Computed values

compound  space group  system  functional  result
Zr₄ON₄  I4/m  -  DFT (r2SCAN)  atomic volume 12.8 Å³/atom
B2 AlIr  -  biaxial ε∥ = -1.5%, (001) plane  DFT (r2SCAN)  atomic volume 13.3 Å³/atom
Os₂BaAs₂  I4/mmm  -  DFT (LDA)  calculated bandgap 0.00 eV
GaInSTe  -  two-dimensional (2D) nanosheet, 2L, θ = 180°, S-over-hollow registry  r2SCAN+D3(BJ)-ATM  interlayer binding energy Eb of the two sheets 0.206 J/m2
AlBr₂O₆Cl  P1  -  DFT (r2SCAN)  formation enthalpy -0.50 eV per atom
Mn₅Ca₃O₁₂  R3  -  DFT (r2SCAN)  theoretical density 4.82 g/cm³; E_hull (compound itself excluded from the hull) 76 meV atom⁻¹; cohesive energy 5.26 eV per atom
Na₃SbBr₆  R3̄  -  r2SCAN+rVV10  theoretical density 3.65 g/cm³; E_hull (compound itself excluded from the hull) 37 meV atom⁻¹; cohesive energy 2.82 eV per atom
SnGe₂Te₃  P3m1  -  evGW0 from PBE  minimum direct band gap (evGW0) 0.83 eV